First-principles data

GeSiO4 [P21]
functional: GGA-PBEsol
cell volume V: 186.8 Å³
number of formula units Z: 2
volume per atom: 15.57 Å³

Be₄IrTl [F4̄3m]
functional: DFT-LDA
cell volume V (24 atoms): 256.5 Å³